{"formula": "ZrRhBi", "sg": "F-43m", "case": "holes", "xc": "HSE06 with spin–orbit coupling", "Seebeck coefficient at 600 K and a carrier concentration of 1e+18 cm⁻³ [uV/K]": 594, "Seebeck coefficient at 600 K and a carrier concentration of 1e+19 cm⁻³ [uV/K]": 397, "Seebeck coefficient at 600 K and a carrier concentration of 1e+20 cm⁻³ [uV/K]": 210, "Seebeck coefficient at 600 K and a carrier concentration of 1e+21 cm⁻³ [uV/K]": 77}
{"formula": "Hg3Te2Cl2", "sg": "I213", "case": "electrons", "xc": "r2SCAN with spin–orbit coupling", "Seebeck coefficient at 600 K and a carrier concentration of 1e+18 cm⁻³ [uV/K]": -608, "Seebeck coefficient at 600 K and a carrier concentration of 1e+19 cm⁻³ [uV/K]": -410, "Seebeck coefficient at 600 K and a carrier concentration of 1e+20 cm⁻³ [uV/K]": -218, "Seebeck coefficient at 600 K and a carrier concentration of 1e+21 cm⁻³ [uV/K]": -71}
{"formula": "Ga3 Nb1", "sg": "I4/mmm", "case": "electron carriers", "xc": "HSE06 with spin–orbit coupling", "Seebeck coefficient at 600 K and a carrier concentration of 1e+18 cm⁻³ [uV/K]": -1, "Seebeck coefficient at 600 K and a carrier concentration of 1e+19 cm⁻³ [uV/K]": -1, "Seebeck coefficient at 600 K and a carrier concentration of 1e+20 cm⁻³ [uV/K]": -3, "Seebeck coefficient at 600 K and a carrier concentration of 1e+21 cm⁻³ [uV/K]": -3}
{"formula": "Ca1 Ge1 S4 Sr1", "sg": "P2_1/m", "case": "holes", "xc": "HSE06 with spin–orbit coupling", "Seebeck coefficient at 600 K and a carrier concentration of 1e+18 cm⁻³ [uV/K]": 640, "Seebeck coefficient at 600 K and a carrier concentration of 1e+19 cm⁻³ [uV/K]": 443, "Seebeck coefficient at 600 K and a carrier concentration of 1e+20 cm⁻³ [uV/K]": 251, "Seebeck coefficient at 600 K and a carrier concentration of 1e+21 cm⁻³ [uV/K]": 78}